{"formula": "rhombohedral Ca3Ag7Ga2", "sg": "No. 166", "xc": "r2SCAN", "elastic constant C11 [GPa]": 85.7, "elastic constant C12 [GPa]": 61.0, "elastic constant C13 [GPa]": 51.2, "elastic constant C33 [GPa]": 107, "elastic constant C44 [GPa]": 21.3, "elastic constant C14 [GPa]": 8.2}
{"formula": "monoclinic Co6NiPt", "sg": "No. 12", "xc": "r2SCAN", "elastic constant C46 [GPa]": -4.0}
{"formula": "hexagonal NbCoRu", "sg": "No. 194", "xc": "r2SCAN", "elastic constant C11 [GPa]": 426, "elastic constant C12 [GPa]": 181, "elastic constant C13 [GPa]": 145, "elastic constant C33 [GPa]": 448, "elastic constant C44 [GPa]": 81.4}
{"formula": "CaAg4", "sg": "I4/m", "xc": "r2SCAN", "elastic constant C16 [GPa]": -17.3}
{"formula": "monoclinic CaSiO3", "sg": "No. 15", "xc": "r2SCAN", "elastic constant C46 [GPa]": -2.2}
{"formula": "monoclinic Pd4Cu3", "sg": "No. 12", "xc": "r2SCAN", "remark": "elastically unstable", "elastic constant C11 [GPa]": 243, "elastic constant C12 [GPa]": 113, "elastic constant C13 [GPa]": 152, "elastic constant C22 [GPa]": 276, "elastic constant C23 [GPa]": 92.8, "elastic constant C33 [GPa]": 273}
{"formula": "orthorhombic ScAg2Sn", "sg": "No. 59", "xc": "r2SCAN", "elastic constant C11 [GPa]": 154, "elastic constant C12 [GPa]": 59.3, "elastic constant C13 [GPa]": 69.8, "elastic constant C22 [GPa]": 157, "elastic constant C23 [GPa]": 61.8, "elastic constant C33 [GPa]": 76.4}
{"formula": "cubic BaRuZn3", "sg": "No. 221", "xc": "r2SCAN", "elastic constant C11 [GPa]": 161, "elastic constant C12 [GPa]": 22.2, "elastic constant C44 [GPa]": 12.8}
{"formula": "triclinic Na2Ir(OH)6", "sg": "No. 2", "xc": "r2SCAN+rVV10", "elastic constant C24 [GPa]": -8.6, "elastic constant C25 [GPa]": -1.2, "elastic constant C26 [GPa]": -7.6, "elastic constant C34 [GPa]": 0.1, "elastic constant C35 [GPa]": -9.5, "elastic constant C36 [GPa]": -3.1}
{"formula": "tetragonal CuFeCrSe4", "sg": "No. 91", "xc": "r2SCAN", "elastic constant C11 [GPa]": 118, "elastic constant C12 [GPa]": 50.7, "elastic constant C13 [GPa]": 56.9, "elastic constant C33 [GPa]": 114, "elastic constant C44 [GPa]": 32.9, "elastic constant C66 [GPa]": 27.8}
{"formula": "monoclinic GeCl2", "sg": "No. 15", "xc": "r2SCAN+rVV10", "remark": "elastically unstable", "elastic constant C46 [GPa]": 0.5}
{"formula": "Sc4MgAg", "sg": "P4/mmm", "xc": "r2SCAN", "elastic constant C11 [GPa]": 105, "elastic constant C12 [GPa]": 28.6, "elastic constant C13 [GPa]": 51.7, "elastic constant C33 [GPa]": 67.2, "elastic constant C44 [GPa]": 53.4, "elastic constant C66 [GPa]": 30.7}